Tl3AsSe3 (R3m) was studied in PET-OMAD-S (machine-learned potential), where its volume of the conventional unit cell (hexagonal axes) equals 583.6 Å³ and its number of atoms in the cell equals 21.